Computed values

Within r²SCAN+rVV10, a-Si-H (18 at.% H, balance Si, ρ = 2.341 g/cm³) (remark: a learned potential made the glass) is found to have a Cahill-Pohl minimum thermal conductivity at 300 K of 1.1 W/(m K), a Cahill-Pohl minimum thermal conductivity at high temperature of 1.3 W/(m K), a longitudinal speed of sound of 7.40 km/s and a transverse speed of sound of 4.12 km/s.
a-As0.26Se0.74 was studied in r²SCAN+rVV10 (remark: a learned potential made the glass; its conductivities tend to be high), where its Cahill-Pohl minimum thermal conductivity at 300 K equals 0.24 W/(m K), its Cahill-Pohl minimum thermal conductivity at high temperature equals 0.25 W/(m K), its longitudinal speed of sound equals 2.06 km/s and its transverse speed of sound equals 1.08 km/s.